First-principles data

With r²SCAN+rVV10, we obtain for a film of InGaN2(010) [wurtzite (10-10)] on calcium orthostannate (010) a work of separation W_sep of 1.71 J m-2, a shortest interfacial contact distance of 2.07 angstrom and an interface dipole potential step ΔV of 0.301 eV. With r²SCAN+rVV10, we obtain for a film of Ca3Ti2O7(110) on triclinic HZO(001) [baddeleyite (001)] a work of separation W_sep of 2.11 J m-2, a shortest interfacial contact distance of 1.90 angstrom and an interface dipole potential step ΔV of -1.58 eV.